We ran r²SCAN with HSE06 band edges on the point defect Al_Zr in zirconium fluoride (space group P21/c, monoclinic) (remark: further charges may be stable) and found that its (0/-1) thermodynamic transition level above the valence band edge is 2.41 eV and its (0/-1) thermodynamic transition level below the conduction band edge is 5.43 eV.
We ran hybrid DFT (HSE06) on Cd-site vanadium in cadmium beryllium sulfide (CdBeS2) (space group I-42d, tetragonal) and found that its (+1/0) thermodynamic transition level above the valence band edge is 1.53 eV, its (+1/0) thermodynamic transition level below the conduction band edge is 2.00 eV, its (0/-1) thermodynamic transition level above the valence band edge is 3.51 eV and its (0/-1) thermodynamic transition level below the conduction band edge is 0.01 eV.
We ran DFT (r2SCAN) on C8H5BrO3 (space group P21/c) and found that its r2SCAN band gap without spin-orbit coupling is 2.32 eV.
When ScTi2Pt2In3 intermetallic (space group Amm2, orthorhombic) is calculated with DFT (r2SCAN), the spectral reflectance R(λ) at 450 nm is 54 %, the spectral reflectance R(λ) at 550 nm is 58 %, the spectral reflectance R(λ) at 633 nm is 56 % and the spectral reflectance R(λ) at 650 nm is 57 %.
When a (110)-oriented surface of cesium tantalum bromide (Cs2TaBr6) (space group Fm-3m, cubic) (7.5 Å film) is calculated with SOGGA (remark: doubtful: it includes the strain energy of another functional's geometry), the E_surf is 0.10 J/m2.
We ran r²SCAN+rVV10 on La3NTe3 (space group Cmce) and found that its ρ is 6.30 g/cm³ and its cohesive energy per atom is 5.48 eV/atom.
When barium nickel germanide (Ba2Ni3Ge2) (space group Pmma, orthorhombic) is calculated with DFT (r2SCAN), the average volume per atom is 21.3 Å3/atom.
When CaMn(PO4)2 (space group P-3) is calculated with r²SCAN + SOC, the magnetization due to electron spin is 0.26 T.